* MnSn₂S₂Cl₂ [C2/m, #12]: r²SCAN+rVV10 calculated density 4.04 g/cm^3, energy relative to the most stable decomposition products 57 meV atom⁻¹, cohesive energy of the solid 3.69 eV/atom
* Nb3SBr7 [P3m1], S vacancy: r²SCAN+rVV10 with HSE06 band edges luminescence band width at 300 K for capture of an electron by the defect with charge +1 0.27 eV
* Mg₃Fe₂O₇ [Cmc2₁, #36], at a temperature of 300 K: r²SCAN+U κL 3.8 W/m-K, isotopically pure lattice thermal conductivity 3.9 W/m-K, lattice thermal conductivity at a grain size of 100 nm 3.1 W/m-K, lattice heat diffusivity 1.2 mm²/s, constant-volume heat capacity 3.22 MJ/(m³ K), Cv-weighted anharmonic phonon linewidth as % of frequency 2.5
* rhombohedral potassium niobate, (112̄0)-plane biaxial strain: -1.5%: SCAN+rVV10 electron effective mass m* 0.54 m₀
* FeRhF6 [R-3], at 600 K: r²SCAN+U κL 6.3 W/m-K, isotopically pure lattice thermal conductivity 6.3 W/m-K, lattice thermal conductivity at a grain size of 100 nm 5.1 W/m-K, lattice heat diffusivity 2.0 mm²/s, constant-volume heat capacity 3.23 MJ/(m³ K), Cv-weighted anharmonic phonon linewidth as % of frequency 4.3
* Ta₂Sn₃Te₁₀ [P3̄m1, #164], (0001)-plane biaxial strain: +2%: rev-vdW-DF2 volume per atom 30 Å³/atom
* CoAlW₂O₈ [P1̄, #2]: r²SCAN+U shifted to the HSE06 gap calculated absorption threshold measured from the band-gap energy 0.23 eV, E_onset (direct absorption, α = 10/μm) 3.24 eV, direct absorption coefficient at 589 nm 1.6 per μm, ideal solar cell efficiency for a 0.5 μm thick absorber with direct absorption only 22.4 %
* In₃NAs₂ [I4̄m2, #119]: PBEsol+D3(BJ) calculated band gap Eg 0.0 eV
* Ba₃Np₂O₇ [I4/mmm, #139]: r2SCAN E_hull 24 meV atom⁻¹, cohesive energy of the solid 6.19 eV/atom, calculated density 7.55 g/cm^3, energy of formation including the spin-orbit interaction -3.300 eV/atom
* Ba₂Pd₆ZnAs [C2/m, #12]: r2SCAN (remark: metallic, and in good metals electrons carry most of the heat) bulk/shear modulus ratio 3.09, longitudinal sound velocity 3.69 km/s, shear-wave speed cs 1.75 km/s, average elastic wave velocity vm 1.97 km/s, ΘD 210 K, minimum lattice thermal conductivity 0.51 W/m-K
* silver(111) on c-BN(110): r²SCAN+rVV10 (remark: this method failed a lab check: work of separation) work of separation 0.689 J m-2
* Cu₂SnTe₃ [Imm2, #44], positive charge carriers (holes): r²SCAN + spin-orbit coupling (remark: The undoped crystal's own electrons and holes change the coefficient by 10 μV/K or more up to 10²⁰ per cm³ at 300 K, up to 10²⁰ at 600 K and up to 10²¹ at 900 K, and the second set's often at heavier doping and lower temperature too. Those values, of which some even have their sign reversed, hang on the overlap, and on giving electrons and holes the same relaxation time. r2SCAN can close a real gap. HSE06 gives these bands no gap) Seebeck coefficient (1e+18 cm⁻³ doping, 600 K) -7 uV/K, Seebeck coefficient (1e+19 cm⁻³ doping, 600 K) -5 uV/K, Seebeck coefficient (1e+20 cm⁻³ doping, 600 K) 14 uV/K, Seebeck coefficient (1e+21 cm⁻³ doping, 600 K) 58 uV/K